Calculated properties

## MgRh₅V₄ [#123]
DFT (r2SCAN) results
permittivity at 633 nm (ε1): -2.5
permittivity at 633 nm (ε2): 37

## ordered Ge₀.₄₃₇₅Si₀.₅₆₂₅ [#1], holes
HSE06 + SOC results
highest power factor over relaxation time (with a coefficient of at least 100 microvolt per K, 300 K): 9.7 ×10¹⁰ W/(m K² s)

## Ni₅Ta [#12], (100) face, 7.6 Å film
HSE12s results
calculated band gap: 0.00 eV

## Rb₂MoS₄ (rubidium tetrathiomolybdate) [#62]
r²SCAN+rVV10 results
elastic constant (C11): 35.7 GPa
elastic constant (C12): 9.9 GPa
elastic constant (C13): 11.8 GPa
elastic constant (C22): 39.2 GPa
elastic constant (C23): 8.7 GPa
elastic constant (C33): 34.2 GPa